Simulation summary

With r²SCAN, we obtain for Ti₂ZrSiGe₅ (C2, monoclinic) a unit cell volume (Z = 2) of 294.1 Å³.
Calculations on trigonal silver fulminate (AgNCO) (R-3) with PET-MAD-S 1.6 (machine-learned potential) yield a unit cell volume (hexagonal axes) of 1200 Å³ and a number of formula units Z of 18.
With PBEsol, we obtain for In4Al3Sb2As5 (R3m) a unit cell volume (hexagonal axes, 42 atoms) of 1162 Å³ and a volume per atom of 27.68 Å³.
With r2SCAN+rVV10, we obtain for Cs2NaTaTe4 (P42/nnm) a unit cell volume of 667.4 Å³ and a number of formula units Z of 2.
With r²SCAN, we obtain for Cd₂InTaO₆ (R3, rhombohedral) a unit cell volume (hexagonal axes) of 376.7 Å³ and a number of atoms in the cell of 30.
With PBE, we obtain for Cd₃F₂Br₂Cl₂ (Fmmm, orthorhombic) a unit cell volume (36 atoms) of 1071 Å³ and a volume per atom of 29.74 Å³.
Calculations on MgHg₂ZnO₄ (Pmmm, orthorhombic) with PBE yield a unit cell volume (8 atoms) of 103.7 Å³.
With PBE0, we obtain for orthorhombic LaGaO₃ a unit cell volume (Z = 4) of 236.0 Å³.
Calculations on chalcopyrite ZnGeP₂ with r²SCAN yield a unit cell volume of 318.7 Å³ and a number of formula units Z of 4.
With PBE, we obtain for CsAgF₂ (R3̄m, rhombohedral) a unit cell volume (hexagonal axes, Z = 3) of 250.7 Å³.
With PET-OMAD-S+D3(BJ) (machine-learned potential), we obtain for Si3GeO8 (R-3) a unit cell volume (hexagonal axes) of 273.1 Å³ and a number of formula units Z of 3.
Calculations on K₃NaZn₂Se₄ (Cm, monoclinic) with r²SCAN yield a unit cell volume (20 atoms) of 561.8 Å³.